Within revPBE+D3, hexagonal La2O3 is found to have a cell volume of 82.29 Å³, a number of atoms in the cell of 5 and a volume per atom of 16.46 Å³.
Within DFT (PBEsol), LaY2Fe3Si6 (C2/m) is found to have a cell volume (24 atoms) of 396.5 Å³.